Simulation summary

Q: What does r²SCAN give for FeCu$_2$Zn (P4mm)?
A: The 3d-projected local density of states at the Fermi level per eV per iron atom is 0.63, the 3d-projected local density of states at the Fermi level per eV per copper atom is 0.10 and the 3d-projected local density of states at the Fermi level per eV per zinc atom is 0.010.

Task: estimate the r²SCAN result for Mg2Pd2Bi (P4/mbm).
Answer: 4d-projected local density of states at the Fermi level per eV per palladium atom 0.18, 6s-projected local density of states at the Fermi level per eV per bismuth atom 0.057 and 6p-projected local density of states at the Fermi level per eV per bismuth atom 0.64

Task: estimate the r²SCAN result for SrSi (Pnma).
Answer: 4d-projected local density of states at the Fermi level per eV per strontium atom 0.25 and 3p-projected local density of states at the Fermi level per eV per silicon atom 0.10

Task: estimate the r²SCAN+rVV10 result for La6As2TeSe3 (C2/m).
Answer: 5d-projected local density of states at the Fermi level per eV per lanthanum atom 0.62, 4f-projected local density of states at the Fermi level per eV per lanthanum atom 0.13, 4s-projected local density of states at the Fermi level per eV per arsenic atom 0.001, 4p-projected local density of states at the Fermi level per eV per arsenic atom 0.070, 5s-projected local density of states at the Fermi level per eV per tellurium atom 0.002 and 5p-projected local density of states at the Fermi level per eV per tellurium atom 0.057

Task: estimate the r²SCAN+U result for Y$_2$FeRuO$_7$ (Imma).
Answer: 4d-projected local density of states at the Fermi level per eV per yttrium atom 0.001, 3d-projected local density of states at the Fermi level per eV per iron atom 0.004, 4d-projected local density of states at the Fermi level per eV per ruthenium atom 0.045 and 2p-projected local density of states at the Fermi level per eV per oxygen atom 0.005

Task: estimate the r²SCAN result for Y$_2$Zn$_3$Sn (Pmm2).
Answer: 4d-projected local density of states at the Fermi level per eV per yttrium atom 1.33, 3d-projected local density of states at the Fermi level per eV per zinc atom 0.018, 5s-projected local density of states at the Fermi level per eV per tin atom 0.010 and 5p-projected local density of states at the Fermi level per eV per tin atom 0.24

Task: estimate the r²SCAN result for Ba$_2$PdCuP$_2$ (P$\bar{6}$m2).
Answer: 5d-projected local density of states at the Fermi level per eV per barium atom 0.10, 4d-projected local density of states at the Fermi level per eV per palladium atom 0.23, 3d-projected local density of states at the Fermi level per eV per copper atom 0.16 and 3p-projected local density of states at the Fermi level per eV per phosphorus atom 0.32

Q: What does r²SCAN give for Sc2FeCu (Fm-3m)?
A: The 3d-projected local density of states at the Fermi level per eV per scandium atom is 0.83, the 3d-projected local density of states at the Fermi level per eV per iron atom is 0.88 and the 3d-projected local density of states at the Fermi level per eV per copper atom is 0.17.

Task: estimate the r²SCAN result for Ca$_2$PtGe$_2$ (P4/mbm).
Answer: 3d-projected local density of states at the Fermi level per eV per calcium atom 0.24, 5d-projected local density of states at the Fermi level per eV per platinum atom 0.18, 4s-projected local density of states at the Fermi level per eV per germanium atom 0.030 and 4p-projected local density of states at the Fermi level per eV per germanium atom 0.17

Q: What does r²SCAN+U give for NaPu2F6 (I4/mmm)?
A: The 6d-projected local density of states at the Fermi level per eV per plutonium atom is 0.041, the 5f-projected local density of states at the Fermi level per eV per plutonium atom is 2.73 and the 2p-projected local density of states at the Fermi level per eV per fluorine atom is 0.017.

Q: What does r²SCAN give for NdAuIn (P$\bar{6}$2m)?
A: The 5d-projected local density of states at the Fermi level per eV per neodymium atom is 0.67, the 5d-projected local density of states at the Fermi level per eV per gold atom is 0.061, the 5s-projected local density of states at the Fermi level per eV per indium atom is 0.021 and the 5p-projected local density of states at the Fermi level per eV per indium atom is 0.39.

Task: estimate the r²SCAN result for Hf$_3$FePt$_{12}$ (P4/mmm).
Answer: 5d-projected local density of states at the Fermi level per eV per hafnium atom 0.059, 3d-projected local density of states at the Fermi level per eV per iron atom 0.28 and 5d-projected local density of states at the Fermi level per eV per platinum atom 0.32

Task: estimate the r²SCAN result for Nb2MnRu (P4/mmm).
Answer: 4d-projected local density of states at the Fermi level per eV per niobium atom 0.61, 3d-projected local density of states at the Fermi level per eV per manganese atom 0.32 and 4d-projected local density of states at the Fermi level per eV per ruthenium atom 0.47

Task: estimate the r²SCAN result for BaNiAl (P213).
Answer: 5d-projected local density of states at the Fermi level per eV per barium atom 0.60, 3d-projected local density of states at the Fermi level per eV per nickel atom 0.48 and 3p-projected local density of states at the Fermi level per eV per aluminum atom 0.82

Q: What does r²SCAN give for Sr₂NiPtN (P4/mmm)?
A: The 4d-projected local density of states at the Fermi level per eV per strontium atom is 0.20, the 3d-projected local density of states at the Fermi level per eV per nickel atom is 0.68, the 5d-projected local density of states at the Fermi level per eV per platinum atom is 0.046 and the 2p-projected local density of states at the Fermi level per eV per nitrogen atom is 0.41.

Q: What does r²SCAN give for PdPt$_9$Sn$_2$ (P4/mmm)?
A: The 4d-projected local density of states at the Fermi level per eV per palladium atom is 1.33, the 5d-projected local density of states at the Fermi level per eV per platinum atom is 1.01, the 5s-projected local density of states at the Fermi level per eV per tin atom is 0.16 and the 5p-projected local density of states at the Fermi level per eV per tin atom is 0.19.